Calculated properties

formula; symmetry; case; functional; result
cubic SrCu7O12; Im-3; neutral O vacancy defect (Vac_O); r2SCAN; total magnetic moment change ΔM upon vacancy formation 0.00 μ_B
Hf2Ni2Pd2InAl; P-4m2; -; r2SCAN; "indium 5s occupation number per atom 1.1; In 5s-band center vs. E_F (occupied states) -6.75 eV; indium 5p occupation number per atom 2.6; In 5p-band center vs. E_F (occupied states) -3.31 eV; aluminum 3p occupation number per atom 2.5; Al 3p-band center vs. E_F (occupied states) -3.36 eV"
NbMoSe4; P-6m2; -; r²SCAN+rVV10; "stiffness matrix element C11 168 GPa; stiffness matrix element C12 52.5 GPa; stiffness matrix element C13 14.9 GPa; stiffness matrix element C33 39.6 GPa; stiffness matrix element C44 11.3 GPa"
orthorhombic Zn2HfO4 (010) surface; Pbam; 14.4 Å slab; r2SCAN; "average distance from each atom to its closest neighbor 1.946 Å; slab thickness between the outermost nuclei 12.35 Å; shortest interatomic distance 1.872 Å"
V2Ru; C2/m; -; r2SCAN; "average Bader volume per V atom 10.7 Å^3; average Bader volume per Ru atom 18.3 Å^3"
triclinic Ag3ZnIn; P-1; -; r2SCAN; ΔE_f -0.02 eV/atom
monoclinic Hf5O2 (100) surface; C2/c; -; r2SCAN; work function 3.43 eV
monoclinic Cd3ZnS3Te; Pm; -0.5% isotropic strain within the (010) plane; Stillinger-Weber (force field); lowest zone-center optical phonon frequency (negative if imaginary) 79.67 cm-1